O10 Tl1 V4 (C2/m), neutral vacancy on the O sublattice (v_O); r²SCAN; vacancy-induced change in total magnetic moment 1.11 μ_B
ZrTiInN (P63mc), neutral N vacancy; r²SCAN; vacancy-induced change in total magnetic moment 0.00 μ_B
La5 Rh1 Sn4 (Cmcm), neutral vacancy on the Sn sublattice (V_Sn); r²SCAN; vacancy-induced change in total magnetic moment 0.28 μ_B
Cd1 Lu2 Se4 (Pnma), neutral vacancy on the Se sublattice (V_Se); r2SCAN+rVV10; vacancy-induced change in total magnetic moment 0.00 μ_B